First-principles data

compound	method	remark	Cahill-Pohl minimum thermal conductivity at 300 K [W/(m K)]	Cahill-Pohl minimum thermal conductivity at high temperature [W/(m K)]	longitudinal speed of sound [km/s]	transverse speed of sound [km/s]
glassy Ti$_{20.3}$Hf$_{13}$O$_{66.7}$	r2SCAN+rVV10	a learned potential made the glass	1.1	1.2	5.48	2.88
glassy SiN$_{0.316}$ (mass density 2.615 g cm⁻³)	r2SCAN+rVV10	a learned potential made the glass	1.2	1.6	8.45	4.81
amorphous Si35Ba33Al32 oxynitride with 24% N	r2SCAN+rVV10	a learned potential made the glass	0.87	0.97	5.15	2.79
glassy Al$_{16.1}$Si$_{12.7}$Y$_{8.6}$O$_{62.5}$	r2SCAN+rVV10	a learned potential made the glass	1.2	1.4	6.37	3.47
amorphous Hf83Lu17 oxide	r2SCAN+rVV10	a learned potential made the glass	0.88	0.97	4.66	2.42
glassy SbSe$_{9}$	r2SCAN+rVV10	a learned potential made the glass; its conductivities tend to be high	0.23	0.23	2.00	1.07
glassy Ti$_{23.6}$Si$_{5.1}$Ge$_{3}$La$_{2}$O$_{66.3}$	r2SCAN+rVV10	a learned potential made the glass	1.1	1.2	5.66	3.00
glassy Hf$_{21.1}$Y$_{11.6}$Al$_{8.7}$O$_{31.1}$N$_{27.6}$	r2SCAN+rVV10	a learned potential made the glass	0.90	1.0	4.96	2.55